crystal; symmetry; functional; result
monoclinic Y4SeS5; Cm; r2SCAN meta-GGA; "unit cell volume 528.3 Å³; number of formula units Z 2"
tetragonal scandium silver zirconium oxide (ScAgZr2O6); I-42m; SevenNet-l3i5 (machine-learned potential); "cell volume 259.5 Å³; number of atoms in the cell 20"